{"formula": "NiMnSc2O6", "sg": "P21/c, no. 14", "xc": "r2SCAN+U", "magnetic moment [μB per atom]": 0.50}